## O2W (space group Fm-3m)
WC results
volume of the conventional unit cell (Z = 4): 117.1 Å³

## Fe2H6LiTa (space group Fm-3m)
r2SCAN meta-GGA results
volume of the conventional unit cell: 277.6 Å³
number of formula units Z: 4